Crystal, Space group, Method, Result
monoclinic La4Pd2Cu5, #10, r2SCAN, mean Bader basin volume (La) 23.1 Å³; mean Bader basin volume (Pd) 23.2 Å³; mean Bader basin volume (Cu) 21.2 Å³
triclinic C10H10Br2Cl4CuN2, #2, r2SCAN+rVV10, mean Bader basin volume (N) 13.3 Å³; mean Bader basin volume (H) 5.2 Å³; mean Bader basin volume (Cu) 13.3 Å³; mean Bader basin volume (C) 10.2 Å³; mean Bader basin volume (Br) 34.4 Å³; mean Bader basin volume (Cl) 31.5 Å³